Formula; Space group; Method; Result
SrCaMnGaO5; C2; r2SCAN+U; "density of states effective mass for electrons 1.6 m0; 300 K effective density of conduction-band states NC 5.1e+19 cm⁻³; energy separation to the next conduction band of the same spin 2.09 eV; absolute energy difference between the majority- and minority-spin conduction band edges 0.00 eV; valence-band hole effective mass 3.1 m0; mh* (DOS) 2.4 m0"
monoclinic BaZn2(PO4)2; P21/c, no. 14; r²SCAN; "density of states effective mass for electrons 0.50 m0; 300 K effective density of conduction-band states NC 8.8e+18 cm⁻³; energy separation to the next conduction band 1.44 eV; valence-band hole effective mass 47 m0; mh* (DOS) 22 m0; effective density of states in the valence band at room temperature 2.6e+21 cm⁻³"